First-principles data

intermetallic Y4PtNi3 (I4/mmm, tetragonal) was studied in SevenNet-l3i5 (machine-learned potential), where its bulk modulus K equals 85 GPa.
Within r²SCAN, quasi-harmonic to first order, KErO2 (R-3m) is found to have a mean linear thermal expansion coefficient at 300 K from r2SCAN of 12.3 ×10⁻⁶ K⁻¹, a r²SCAN mean coefficient of linear thermal expansion (CLTE) between 300 and 1000 K of 13.4 ×10⁻⁶ K⁻¹, a Grüneisen γ (300 K, r²SCAN) of 1.47 and a thermal pressure coefficient αK_T at 300 K calculated with r²SCAN of 3.34 MPa/K.
Fe2La2O3S2 (I4/mmm, tetragonal) was studied in DFT-r2SCAN, where its G equals 49.8 GPa, its modulus of elasticity equals 127 GPa, its Poisson's coefficient ν equals 0.28, its ρ equals 5.70 g/cc, its bulk modulus (K) equals 88.6 GPa and its universal anisotropy index A^U equals 0.52.
Within MS-B86bl, the manganese iridium oxide MnIrO4 (Pmc21, orthorhombic) (remark: doubtful: differences from other cells or methods may come from unequal k-meshes, smearings or other settings) is found to have a DOS spin polarization near EF of 43.59 %.
the yttrium gold fluoride YAuF6 (P4/mnc, tetragonal) was studied in r²SCAN+rVV10, where its ρ equals 5.87 g/cc, its energy relative to competing phases equals 19 meV atom⁻¹ and its E_coh equals 4.52 eV per atom.
Within r²SCAN shifted to the HSE06 gap, the ytterbium tantalum fluoride YbTaF7 (P21/m, monoclinic) is found to have a calculated absorption threshold measured from the band-gap energy of 0.00 eV and a direct absorption onset at α = 10 μm⁻¹ of 1.57 eV.
Within r²SCAN+U, CoCrO4 (cobalt chromate) (Cmcm, orthorhombic) is found to have a formation energy from the elements of -1.59 eV per atom.
C6H10Br4FeN2 (P21/m) was studied in r²SCAN+rVV10, where its N 2p electron count per atom (filled states) equals 3.1, its occupied N 2p band center relative to the valence band maximum equals -7.85 eV, its H 1s electron count per atom (filled states) equals 0.6, its occupied H 1s band center relative to the valence band maximum equals -6.95 eV, its Fe 3d electron count per atom (filled states) equals 6.1 and its occupied Fe 3d band center relative to the valence band maximum equals -4.83 eV.